TaNbN2 [P3m1] was studied in DFT (PBE), where its conventional cell volume (4 atoms) equals 52.60 Å³.
Within r2SCAN meta-GGA, K₃P [No. 194] is found to have a volume of the unit cell (8 atoms) of 279.8 Å³.
VPd₅Te [No. 123] was studied in r2SCAN meta-GGA, where its cell volume equals 118.2 Å³ and its number of atoms in the cell equals 7.
cubic antiperovskite La₃AlN was studied in DFT (PBEsol), where its unit cell volume equals 127.1 Å³, its number of atoms in the cell equals 5 and its volume per atom equals 25.42 Å³.